TiCo in P-6m2 by DFT-PBEsol => unit-cell volume 26.00 Å³, number of formula units Z 1, volume per atom 13.00 Å³
Ca3AsSb in Pm-3m by DFT-PBEsol => unit-cell volume 159.6 Å³, number of atoms in the cell 5
CaNbIr2Zn in F222 by PBEsol+SOC => unit-cell volume 374.0 Å³, number of atoms in the cell 20
tetragonal Co3Pt5 in P4/mmm, no. 123 by EAM (force field) => unit-cell volume (8 atoms) 107.4 Å³
tetragonal ZnPb in P4/mmm, no. 123 by RPBE (remark: doubtful: the k-mesh, or the interpolation on it, may be too coarse) => unit-cell volume 50.56 Å³, number of atoms in the cell 2
triclinic NaYbP2S6 in P-1, no. 2 by DFT-PBEsol => unit-cell volume (20 atoms) 434.2 Å³, volume per atom 21.71 Å³
Pb2SnGeP4 in I-4 by DFT (LDA) => unit-cell volume 384.0 Å³, number of formula units Z 2
monoclinic AgCuAl2 in Cm, no. 8 by DFT-PBE => unit-cell volume 123.2 Å³, number of atoms in the cell 8
Sn2W2S3Se5 in P3m1 by rev-vdW-DF2 => unit-cell volume 266.6 Å³, number of atoms in the cell 12, volume per atom 22.21 Å³
MgSn2O5 in Cmcm by DFT-HSE06 => unit-cell volume 413.4 Å³, number of atoms in the cell 32
trigonal Hf3WFe8 in P3m1, no. 156 by PET-OMat-S (machine-learned potential) => unit-cell volume 161.1 Å³, number of atoms in the cell 12
MgHfAs2 in R-3m by DFT-r2SCAN => unit-cell volume (hexagonal axes) 246.3 Å³, number of formula units Z 3